Simulation summary

formula & symmetry & theory & result \\
\hline
zirconium triselenide & P2$_{1}$/m & r2SCAN+D3(BJ) & volume of the conventional unit cell (8 atoms) 191.6 Å³ \\
SnTi$_{3}$C$_{2}$ MAX phase & - & r²SCAN & cell volume V 159.2 Å³; number of formula units Z 2 \\
InAl4As3Sb2 & Cm & HSE & volume of the conventional unit cell 526.4 Å³; number of formula units Z 2; volume per atom 26.32 Å³ \\
Co3RuPd4Si4 & I-42m & r²SCAN & unit cell volume 315.2 Å³; number of atoms in the cell 24 \\
RbHf$_{12}$B$_{16}$Bi$_{7}$ & P3m1 & r2SCAN+rVV10 & volume of the unit cell 601.9 Å³; number of atoms in the cell 36; volume per atom 16.72 Å³ \\
TaGdEu$_{2}$O$_{6}$ & P2$_{1}$/c & GGA-PBE & volume of the conventional unit cell (Z = 2) 287.8 Å³ \\
ordered Sn$_{0.5}$Ge$_{0.25}$Si$_{0.25}$ & Pmm2 & r²SCAN & unit cell volume (4 atoms) 111.4 Å³; volume per atom 27.85 Å³ \\
NiPtRu$_{2}$ & Pmmm & PET-OMat-S (machine-learned potential) & cell volume 54.28 Å³; number of atoms in the cell 4 \\
CeSn3 & Pm-3m & r2SCANh & cell volume V 106.8 Å³; number of formula units Z 1 \\
HfSi$_{2}$N$_{4}$ & I$\bar{4}$2d & PET-OMat-S (machine-learned potential) & volume of the conventional unit cell 295.9 Å³; number of atoms in the cell 28 \\
W$_{2}$CoLi$_{2}$O$_{8}$ & P$\bar{1}$ & GGA-PBE & volume of the conventional unit cell 139.1 Å³; number of formula units Z 1 \\
Sc2Hf2B5C & P-3m1 & r²SCAN & conventional cell volume 225.6 Å³; number of atoms in the cell 20 \\